Simulation summary

DFT-r2SCAN gives LaMnNiP2 (I-4m2, No. 119) an average Bader charge of La of 1.58 e, an average Bader charge of Mn of 0.80 e, an average Bader charge of Ni of 0.00 e and an average Bader charge of P of -1.19 e. HSE06+BSE gives F7HMgSrZn2 (Amm2, No. 38) an exciton binding energy (lowest direct state) of 1.850 eV, an excitation energy of the lowest-lying bright excitonic state of 4.014 eV and a BSE refractive index at 589 nm of 1.608.